DFT (r2SCAN) predicts that CaRhGe (P4/nmm) has a states at the Fermi level of 0.48 per eV per atom.
DFT (PBEsol) predicts that rhombohedral Zn2CdBe2S5 (#160) (pressurized to 12 GPa) (remark: without LO-TO splitting) has a highest zone-center phonon frequency of 694 cm-1.
r²SCAN+rVV10 gives Hf3CBi2 (Immm) an elastic constant (C44) of 23.1 GPa, an elastic constant (C55) of 17.7 GPa and an elastic constant (C66) of 43.1 GPa.
DFT (r2SCAN) gives a random solid solution of NbTiAlC (#194) a volume of 14.2 Å³/atom.
r²SCAN+rVV10 with HSE06 band edges gives BiInO3(010) covered by Cu(110) (remark: this method failed a lab check: a barrier's change between two metals on one substrate) an electron barrier of 1.58 eV and a hole barrier of 2.26 eV.
DFT (r2SCAN) gives half-Heusler RuVSb (#216) (at a temperature of 300 K) a frequency below which heat is carried in 100 nm grains (50%) of 89 cm-1 and a frequency below which heat is carried in 100 nm grains (90%) of 214 cm-1.
hybrid DFT (HSE06) gives monoclinic YTlSiS4 (#11) a calculated least direct gap of 3.42 eV, a calculated band gap with spin-orbit coupling of 3.25 eV and a calculated least direct gap with spin-orbit coupling of 3.26 eV.
DFT (r2SCAN) predicts that hexagonal Al3ReCe2 (#194) has a field gradient Vzz (Re) of -2.90 ×10²¹ V/m², a field gradient's asymmetry (Re) of 0.30, a quadrupole coupling size (Re) of 136 MHz, a highest NQR line (Re) of 40.1 MHz, a field gradient Vzz (Al) of -2.35 ×10²¹ V/m² and a field gradient's asymmetry (Al) of 0.09.
hybrid DFT (HSE06) gives rhombohedral TiMn3Se6 (#146) a calculated gap of one spin of 1.68 eV.
r²SCAN+rVV10 predicts that defect chalcopyrite Ga2CdSe4 (#82) has a mean on site force constant (Cd) of 91 N/m, a mean on site force constant (Ga) of 158 N/m and a mean on site force constant (Se) of 132 N/m.
DFT (r2SCAN) gives Ta3Al3B (Fd-3m) a mean Bader charge (Ta) of 0.82 e, a mean Bader charge (Al) of -0.22 e and a mean Bader charge (B) of -1.80 e.
r²SCAN + spin-orbit coupling gives hole-type charge carriers in triclinic C4H12CaO10 (#2) (remark: The holes are so heavy that they may hop rather than move in bands, which the calculation assumes) a Seebeck coefficient at 900 K (doping 1e+18 per cm³) of 756 μV/K, a Seebeck coefficient at 900 K (doping 1e+19 per cm³) of 557 μV/K, a Seebeck coefficient at 900 K (doping 1e+20 per cm³) of 358 μV/K and a Seebeck coefficient at 900 K (doping 1e+21 per cm³) of 154 μV/K.